non-crystalline Si33.33O66.67, substitutional C impurity at the O site, ⟨…⟩ over sites by HSE06 hybrid DFT (remark: this method failed its lab check; a learned potential made the glass; HSE06 spreads holes too much in silica) -> effective correlation energy U (charge +1) 1.28 eV, effective correlation energy U (charge 0) 2.68 eV, effective correlation energy U (charge -1) 1.47 eV
amorphous Si3N4, interstitial N, mean over sites by HSE06 hybrid DFT (remark: this method failed its lab check in oxides; a learned potential made the glass) -> effective correlation energy U (charge 0) 0.49 eV, effective correlation energy U (charge -1) 1.91 eV, effective correlation energy U (charge -2) -0.89 eV